Simulation summary

[r²SCAN] NiPd4ZnGa2 in P4/mmm: bulk resistivity times mean free path along the axis where the product is largest = 16.6 ×10⁻¹⁶ Ω m², transport spin polarization = 18 %
[GGA-PBEsol] Ra2LaAsO6 in #225: theoretical density = 8.39 g/cm^3
[r²SCAN] Sm2RhGe3 in #69: lowest antisite pair formation energy = 0.94 eV
[r²SCAN] Ti2Pd3 on BAs(001): γ_int = 0.39 J/m^2
[AM05] (001)-oriented Au5Cu6Zn surface in #71, 17.7 Å film (remark: doubtful: it includes the strain energy of another functional's geometry): E_surf = 1.61 J/m^2
[r²SCAN] ScZrAu6 in Pmm2: D(EF) = 0.38 per eV per atom
[r²SCAN] MgMnCu2S4 in I-42m: cell length a = 5.401 Å, c = 10.58 Å, theoretical density = 3.600 g/cm^3, mean NN distance = 2.302 Å, minimum distance between any two atoms = 2.279 Å
[r2SCAN shifted to the HSE06 gap + SOC] Cs6PbF8 in #148: direct absorption edge (α = 1 μm⁻¹) = 5.70 eV, computed optical absorption onset relative to Eg = 0.03 eV, direct absorption edge (α = 10 μm⁻¹) = 5.70 eV, direct contribution to the absorption coefficient at 589 nm = 0.00 per μm, ideal solar cell efficiency for a 0.5 μm thick absorber with direct absorption only = 0.0 %
[r²SCAN] orthorhombic LaRhO3: temperature coefficient of the valence band edge at 300 K (fixed lattice) = 0.17 meV/K, zero-point renormalization of the valence band maximum at fixed lattice parameters = 78 meV, valence band edge shift at 300 K (fixed lattice) = 106 meV
[HSE] Pb2MnInBr8 in #10: largest magnitude of the magnetisation integrated over one Mn-centred atomic sphere = 4.56 Bohr magnetons, largest magnitude of the magnetisation integrated over one In-centred atomic sphere = 0.30 Bohr magnetons
[HISS] HfZr3CN3 in P4mm, (110) surface, 4.6 Å film (remark: doubtful: it includes the strain energy of another functional's geometry): E_surf = 1.77 J/m^2
[r2SCAN+U] (010)-oriented TiVO4 surface in #8, terminated by TiVO4 over TiVO4: magnetic moment within the atomic spheres of the uppermost V atoms = 0.70 Bohr magnetons
[r²SCAN] Mo3S4 in R-3, dilute Si solute (remark: it replaces S): dissolution enthalpy under solute-saturated conditions = 2.24 eV, solute misfit volume = 2.2 Å³ per solute atom
[r²SCAN] Mn2CoB2 in P4/mbm: bulk modulus = 221 GPa
[r²SCAN] Y3RuPt2InSn2 in #38, 99Ru Mössbauer spectrum: isomeric shift of ruthenium referred to Ru metal = -0.46 mm/s, e²qQ for Ru = 0.80 mm/s, main component Vzz of the EFG tensor at Ru = 10.3 ×10²¹ V/m², electric field gradient asymmetry η at the ruthenium nucleus = 0.08
[HSE] rhombohedral NdOF, holes: peak τ-scaled power factor σS²/τ at 300 K = 18 ×10¹⁰ W/(m K² s), peak τ-scaled power factor σS²/τ at 600 K = 32 ×10¹⁰ W/(m K² s), peak τ-scaled power factor σS²/τ at 900 K = 38 ×10¹⁰ W/(m K² s)